First-principles data

| Formula | Symmetry | Case | observed | Method | Bulk modulus [GPa] |
|---|---|---|---|---|---|
| C₁₀H₈CuN₂O₆V₂ | P1̄ | - | - | r2SCAN+rVV10 | 26 |
| Mg6ZnMnO8 | P4/mmm | - | - | r2SCAN+U | 167 |
| La₂Pt₂Bi | P4/mbm | - | - | r2SCAN+rVV10 | 92 |
| BaCo₃(P₂O₇)₂ | P2₁/c | - | - | r2SCAN+U | 92 |
| Pd4H3 | Pm-3m | - | - | DFT-LDA | 218 |
| Y₅Bi₄S | I4/m | - | - | r2SCAN+rVV10 | 65 |
| Sc2ZrZn6 | P6/mmm | - | - | r2SCAN meta-GGA | 95 |
| LaV₂Al₂₀ | Fd3̄m | - | - | r2SCAN meta-GGA | 98 |
| Na₂PtC₂ | P3̄m1 | - | - | r2SCAN meta-GGA | 56 |
| Sc₄GaC₂Bi | P6̄m2 | lattice fixed to that of Sc₄GaC₂Sb | - | DFT (PBEsol) | 107 |
| Zr₆Cu₁₆Al₇ | Fm3̄m | - | - | r2SCAN meta-GGA | 143 |
| AgInS₂ | R3̄m | - | AgInS2 (chalcopyrite, I-42d): bulk modulus 54.1 GPa | r2SCAN meta-GGA | 77 |
| SiB₂S₃ | R3̄m | - | - | r2SCAN meta-GGA | 15 |
| HfTi₂C₄ | Immm | - | - | DFT (PBEsol) | 266 |
| cubic Laves phase PrPt₂ | - | - | - | r2SCAN meta-GGA | 164 |
| B2 ScRh | Pm-3m | - | - | r2SCAN meta-GGA | 151 |